[r2SCAN] Sc3SiCl3 [I4_132, cubic]: v_F (rms) = 2.84 10⁵ m/s, plasma frequency ω_p along a = 1.86 eV, ω_p (E ∥ b) = 1.86 eV, ħω_p,c = 1.86 eV
[r2SCAN] cubic Laves phase CaPt2: v_F (rms) = 4.95 10⁵ m/s, plasma frequency ω_p along a = 4.85 eV, ω_p (E ∥ b) = 4.85 eV, ħω_p,c = 4.85 eV
[r2SCAN] Os4AlSi3 [R3]: v_F (rms) = 2.72 10⁵ m/s, plasma frequency ω_p along a = 2.54 eV, ω_p (E ∥ b) = 2.54 eV, ħω_p,c = 2.56 eV